DFT results

LDA gives Nb2CN (space group P4/mmm) a bulk modulus B of 342 GPa.